At the PET-OMAD-S (machine-learned potential) level, In2CuCl2Br2 (I4/mmm) shows a volume of the unit cell of 349.3 Å³ and a number of formula units Z of 2.

At the r2SCAN+U+rVV10 level, Co2NpCl8 (C2/c, No. 15) shows a conventional cell volume (Z = 4) of 1011 Å³ and a volume per atom of 22.98 Å³.

According to DFT (r2SCAN), BaIrZn2 (Cmcm, No. 63) has a unit cell volume of 368.6 Å³, a number of atoms in the cell of 16 and a volume per atom of 23.04 Å³.

According to PET-OMat-S+D3(BJ) (machine-learned potential), Mo4S3Se3Te2 (P3m1) has a volume of the unit cell of 238.1 Å³ and a number of atoms in the cell of 12.

According to r2SCAN+SOC, Nb3Pd (Cmmm, No. 65) has a unit-cell volume (8 atoms) of 136.8 Å³.

At the DFT (r2SCAN) level, Cs2PtF6 (P-3m1) shows a unit-cell volume of 168.3 Å³, a number of atoms in the cell of 9 and a volume per atom of 18.70 Å³.

According to DFT (PBEsol), α-Ta2C (P-3m1) has a unit cell volume (Z = 1) of 40.89 Å³ and a volume per atom of 13.63 Å³.

According to AM05, Ir2InGa (P4/mmm, No. 123) has a unit cell volume of 60.35 Å³ and a number of formula units Z of 1.

According to PBE+U, Pb4AlV3O13 (R3m, No. 160) has a volume of the unit cell (hexagonal axes, Z = 3) of 799.5 Å³.

According to DFT (PBE), InGa2Sb3 (I-4m2, No. 119) has a cell volume V (12 atoms) of 383.2 Å³.

At the DFT (r2SCAN) level, Hf2Ti4C3N (C2) shows a unit cell volume (20 atoms) of 259.1 Å³.

At the PBEsol+U level, La3FeIn (Pm-3m, No. 221) shows a unit cell volume (5 atoms) of 138.9 Å³.

According to r2SCAN+rVV10, KBiSnI6 (P312, No. 149) has a volume of the unit cell of 406.2 Å³ and a number of atoms in the cell of 9.

According to DFT (r2SCAN), Na2Se5 (C2/m, No. 12) has a volume of the unit cell of 353.2 Å³ and a number of formula units Z of 2.

According to DFT (r2SCAN), LaIrNbO6 (P-31c, No. 163) has a volume of the unit cell of 250.3 Å³ and a number of atoms in the cell of 18.

At the CHGNet 0.3.0 (machine-learned potential) level, thortveitite-type Cu2As2O7 shows a conventional cell volume of 291.2 Å³ and a number of atoms in the cell of 22.

According to DFT (r2SCAN), TiCu2Au (Fm-3m, No. 225) has a unit-cell volume of 222.2 Å³ and a number of formula units Z of 4.

According to PBE+D3(BJ), InTe (P-6m2, No. 187) has a unit-cell volume (8 atoms) of 279.9 Å³.

According to TM, rock-salt ZnO (Fm-3m) has a conventional cell volume (8 atoms) of 79.25 Å³.

According to DFT (PBE), Sc2SiO5 (Cmc21, No. 36) has a unit-cell volume of 375.4 Å³, a number of formula units Z of 4 and a volume per atom of 11.73 Å³.

At the DFT (r2SCAN) level, InGaN2 (P3m1, No. 156) shows a unit cell volume of 54.21 Å³ and a number of formula units Z of 1.

At the SevenNet-0 (machine-learned potential) level, Pb2HfTiO6 (P4mm, No. 99) shows a unit-cell volume of 138.9 Å³ and a number of formula units Z of 1.

According to r2SCAN+rVV10, Sc2Bi (P4/nmm, No. 129) has a volume of the unit cell (Z = 2) of 145.6 Å³.

According to r2SCAN+rVV10, SrHfAs2 (R-3m, No. 166) has a unit cell volume (hexagonal axes) of 292.0 Å³ and a number of formula units Z of 3.

According to DFT (PBE), Cu5Ni (P-6m2) has a unit-cell volume (Z = 1) of 70.68 Å³.

According to rev-vdW-DF2, BSe (P63mc, No. 186) has a unit cell volume (4 atoms) of 59.61 Å³.

According to hybrid DFT (HSE06), Ba3HfMn2O9 (P3m1) has a conventional cell volume of 187.7 Å³ and a number of formula units Z of 1.

According to DFT (PBEsol), CaTbFe2Si4 (Pm, No. 6) has a conventional cell volume of 128.9 Å³ and a number of formula units Z of 1.

At the DFT (PBEsol) level, Y2Pd2Ge (Immm) shows a unit cell volume of 199.5 Å³ and a number of atoms in the cell of 10.

At the DFT (r2SCAN) level, ScTi2N2 (Immm, No. 71) shows a volume of the conventional unit cell of 124.0 Å³, a number of atoms in the cell of 10 and a volume per atom of 12.40 Å³.

At the DFT (r2SCAN) level, FrIF4 (I4/mcm) shows a unit cell volume of 605.5 Å³ and a number of formula units Z of 4.

At the MACE-MPA-0 (machine-learned potential) level, NaSi3Ge3 (Cmc21, No. 36) (remark: doubtful: it relaxed to a cell whose proportions differ from the given one's by over 8%) shows a unit-cell volume (28 atoms) of 580.8 Å³ and a volume per atom of 20.74 Å³.